Computed values

Task: estimate the r²SCAN result for Au2RhCoLa8 in #10.
Answer: Fermi-level density of states 1.09 per eV per atom

Q: What does r²SCAN give for 2H-AlCuO2 in #194 (-1.5% uniaxial strain along [1-100])?
A: The wavenumber of the lowest-lying optical phonon at the Brillouin zone centre (negative if imaginary) is 77.04 cm⁻¹, the Tr(κL)/3 at 300 K is 69.33 W m-1 K-1, the phonon thermal conductivity perpendicular to the c-axis at 300 K is 62.48 W m-1 K-1, the lattice thermal conductivity parallel to c (300 K) is 83.02 W m-1 K-1 and the mean κ_lat of the monoisotopic crystal at T = 300 K is 70.40 W m-1 K-1.
Experiment gives unstrained AlCuO2 (delafossite, R-3m) a thermal conductivity of 3.5 W/(m K) (298 K, bulk material).

Q: What does r²SCAN+U give for VSnTl2F6 in #59?
A: The distance to the convex hull is 90 meV/atom, the density ρ is 6.32 g/cm^3 and the formation enthalpy with spin-orbit coupling is -2.327 eV per atom.

Q: What does vdW-DF2 give for niobium incorporated on the hafnium sublattice in InHf2N in #194 (1 in 16) (remark: doubtful: it includes the strain energy of another functional's geometry)?
A: The substitution energy E_sub is 0.82 eV.

Task: estimate the PBEsol+DMFT result for IrMo2 in #139.
Answer: max. long-lived d moment (PM state) 0.072 μB and largest equal-time local magnetic moment of any d shell 1.755 μB

Task: estimate the r²SCAN+U result for ZnNiW2O8 in P2/c.
Answer: bulk modulus 169 GPa

Q: What does r²SCAN and HSE06 give for Sr2CuO2(CO3) in I4/m?
A: The highest polar longitudinal optical phonon frequency is 1580 cm⁻¹.

Q: What does r²SCAN + SOC give for In2AgTlCl8 in #148?
A: The spin splitting of the valence band is 0.00 meV, the spin-splitting coefficient αVB is 0.00 eV Å, the magnitude of the conduction-band spin splitting is 0.00 meV and the conduction-band spin-splitting coefficient α is 0.00 eV Å.

Q: What does r²SCAN+rVV10 shifted to the HSE06 gap give for C5H6N4O in #4?
A: The a-axis refractive index at 589 nm is 1.70, the refractive index n for 589 nm light polarised normal to (001) is 2.07 and the RI at 589 nm (along b) is 2.18.

Task: estimate the r²SCAN shifted to the HSE06 gap result for TlBiC2O6 in #15.
Answer: index of refraction at 589 nm for light polarized 21° from the c-axis 1.85, RI at 589 nm (along b) 1.96 and RI at 589 nm (vibration direction 45° from a) 2.01

Task: estimate the HSE06 result for La 3d5/2 in orthorhombic TiLa2O5.
Answer: EB referred to the valence-band maximum (VBM) 826.77 eV

Task: estimate the r²SCAN result for FrIO3 in #160.
Answer: distance to the convex hull 0.0 meV/atom, density ρ 6.09 g/cm^3 and formation enthalpy with spin-orbit coupling -0.971 eV per atom